Calculated properties

Task: estimate the r2SCAN+rVV10 result for the rubidium calcium cerium selenide Rb2CaCe2Se6 (C2/m, No. 12).
Answer: DOS effective mass md* of the conduction band 28 mₑ, Nc at 300 K 3.7e+21 per cm³, splitting between the lowest and second-lowest conduction bands 0.00 eV, mh* 2.5 mₑ, hole DOS effective mass 4.6 mₑ and effective DOS Nv (T = 300 K) 2.5e+20 per cm³

Q: What does derived from HSE06, and from the study of self-trapping (r2SCAN, with the carrier's self-interaction removed), with any spin-orbit correction give for the rubidium magnesium tin oxide Rb2MgSnO4 (I-4, No. 82)?
A: The computed energy gap, corrected for any spin-orbit coupling, minus the depth of the self-trapped hole (STH) state measured from the VBM is 2.51 eV.

Q: What does r²SCAN give for the cerium iron silicide CeFe2Si2 (I4/mmm, No. 139)?
A: The volume magnetization μ0M is 0.84 T and the spin polarization of the density of states at the Fermi level is 49 %.

Q: What does r2SCAN with HSE06 band edges give for Si on Al's site in Mg3Al14O24 (Cm) (site 2a at 0.67 0 0.67)?
A: The no. of unpaired e⁻ (charge +1) is 0.00, the no. of unpaired e⁻ (charge 0) is 1 and the no. of unpaired e⁻ (charge -1) is 0.00.

Q: What does r²SCAN give for Ca3RhBi3 intermetallic (R-3m, No. 166)?
A: The theoretical density is 6.68 g cm⁻³, the energy relative to competing phases is 63 meV atom⁻¹, the cohesive energy of the solid is 3.42 eV/atom and the D(EF) is 0.39 per eV per atom.

Task: estimate the MACE-MPA-0+D3(BJ) (machine-learned potential) result for BaCaBiTaO6 (R3, No. 146).
Answer: bulk modulus B 116 GPa

Task: estimate the r²SCAN result for CuV4O11 (Cm).
Answer: electron mass 3° off the c-axis 5.1 mₑ, CB effective mass me* at 3° from the a* direction 9.3 mₑ and electron m* (∥ b) 12 mₑ

Task: estimate the r2SCAN+rVV10 with HSE06 band edges result for Mg substituting for Al (Mg_{Al}) in gallium aluminum antimonide GaAl3Sb4 (P-43m, No. 215) (growth conditions most conducive to defect formation).
Answer: defect formation energy at the valence band maximum (q = 0) 0.96 eV and defect formation energy at the valence band maximum (q = -1) 1.01 eV

Task: estimate the PBEsol+DMFT result for C substituting for N (C_{N}) in manganese gold nitride Mn3AuN (Pm-3m, No. 221) (1 out of 8) (remark: not the ground state).
Answer: largest persistent d-electron local moment in the paramagnet 3.547 μB and largest equal-time local magnetic moment of any d shell 3.712 μB

Task: estimate the r2SCAN+rVV10 result for YCo4Sn2GeSb9 (P1).
Answer: computed Eg 0.33 eV

Q: What does r²SCAN give for Hf3RhZn2 (P4/mmm)?
A: The ΔEf is -0.45 eV/atom.

Task: estimate the r2SCAN with HSE06 band edges result for Li substituting for Zn (Li_{Zn}) in orthorhombic Cu2ZnSiS4.
Answer: charge-state transition level (0/-) referenced to the VBM 0.16 eV and charge-state transition level (0/-) under the CBM 2.51 eV

Task: estimate the r2SCAN+rVV10 result for C5H8O4 (C2/c, No. 15).
Answer: mean atoms-in-molecules (AIM) charge on C 0.67 e, mean atoms-in-molecules (AIM) charge on H 0.20 e and mean atoms-in-molecules (AIM) charge on O -1.25 e

Q: What does r²SCAN give for the scandium osmium carbide Sc3OsC4 (Immm, No. 71)?
A: The minimum C–C interatomic distance is 1.44 Å, the minimum osmium–carbon bond distance d_min is 2.19 Å and the minimum scandium–carbon bond distance d_min is 2.35 Å.

Q: What does r2SCAN shifted to the HSE06 gap give for the iron scandium chloride FeSc7Cl12 (R-3, No. 148)?
A: The computed blueshift of the absorption onset from the bandgap is 0.03 eV, the α at 589 nm (direct transitions only) is 8.7 per μm and the ideal PCE at 0.5 μm absorber thickness (direct transitions only) is 11.1 %.

Q: What does r2SCAN+rVV10 give for Y5Zn2Te2 (Cmce)?
A: The mean atoms-in-molecules (AIM) charge on Y is 1.50 e, the mean atoms-in-molecules (AIM) charge on Zn is -2.12 e and the mean atoms-in-molecules (AIM) charge on Te is -1.63 e.